- CuGe$_{2}$P$_{3}$ (Imm2): r²SCAN unit cell volume (12 atoms) 229.9 Å³, volume per atom 19.16 Å³
- CaGeNi (P4/nmm): revTPSS volume of the conventional unit cell (6 atoms) 112.7 Å³, volume per atom 18.78 Å³
- As$_{2}$CsIr$_{2}$ (I4/mmm): GGA-PBEsol cell volume V 232.8 Å³, number of formula units Z 2, volume per atom 23.28 Å³
- Cd2SnO4 (Pbam): r²SCAN+D3(BJ)-ATM volume of the conventional unit cell 176.3 Å³, number of formula units Z 2, volume per atom 12.59 Å³
- sodium ditungstate (Cmc2$_{1}$): r²SCAN conventional cell volume (44 atoms) 550.4 Å³
- Cu$_{2}$Si (P-62m): AM05 unit-cell volume 107.3 Å³, number of atoms in the cell 9
- AgAuBa$_{4}$N$_{2}$Rh$_{2}$ (I4/mmm): GGA-PBEsol cell volume (Z = 2) 482.7 Å³
- As$_{2}$Fe$_{5}$Ge$_{2}$ (P4$_{2}$/m): r²SCAN cell volume V 255.6 Å³, number of atoms in the cell 18
- ClPW$_{4}$ (P4mm): rev-vdW-DF2 unit cell volume 103.0 Å³, number of atoms in the cell 6
- Li$_{5}$NiSb$_{2}$ (P-6m2): r²SCAN conventional cell volume (Z = 1) 144.6 Å³, volume per atom 18.08 Å³
- As$_{2}$GeS$_{2}$Te$_{2}$ (I-4m2): MACE-MPA-0 (machine-learned potential) unit-cell volume 333.4 Å³, number of formula units Z 2, volume per atom 23.82 Å³
- O$_{5}$SiW (I4mm): GGA-PBEsol unit cell volume (Z = 2) 206.3 Å³, volume per atom 14.74 Å³
- eta-N$_{2}$Ti$_{3}$: r²SCAN cell volume (hexagonal axes, 15 atoms) 167.2 Å³, volume per atom 11.15 Å³
- PdPtNi2GeSi (P4mm): LDA conventional cell volume 76.03 Å³, number of atoms in the cell 6
- A7 antimony: r²SCAN unit-cell volume (hexagonal axes) 188.9 Å³, number of atoms in the cell 6
- MnCm$_{2}$O$_{4}$ (I4/mmm): r²SCAN+U unit cell volume 195.7 Å³, number of atoms in the cell 14, volume per atom 13.98 Å³